1. Ba3Sr4O7 (space group Immm), O-site vacancy, Wyckoff 4j, x = 0.5, y = 0, z = 0.07: DD-RSH-CAM (remark: further charges may be stable) (+/2+) CTL above the VBM 3.23 eV, (+/2+) CTL below the CBM 2.09 eV, (0/+) CTL above the VBM 4.73 eV, donor ionization energy (0/+) 0.59 eV
2. CaV2O5 (space group Pmmn), calculated at 300 K: r2SCAN+U size of cubic forces relative to harmonic forces in per cent for classical thermal motion 15, Γ_4ph as a percentage of Γ_total for heat-carrying phonons 7, off-diagonal contribution to lattice thermal conductivity in percent 5
3. YFeGe2 (space group R-3m): optB86b-vdW (remark: not the ground state) average DOS within approximately ±0.4 eV of the Fermi level 0.817 states/eV per atom, degree of spin polarisation around E_F -38.51 %, maximum local spin moment 1.388 Bohr magnetons
4. MnPd4Au (space group P-1): MACE-MPA-0 (machine-learned potential) mean atomic volume 15.8 Å³/atom